DFT results

compound & symmetry & method & result \\
\hline
ZrCrNi4 & No. 216 & r2SCAN meta-GGA & elastic constant (C11) 287 GPa; elastic constant (C12) 127 GPa; elastic constant (C44) 102 GPa \\
Sc6AsP2S3 & No. 12 & r2SCAN meta-GGA & elastic constant (C46) -9.0 GPa \\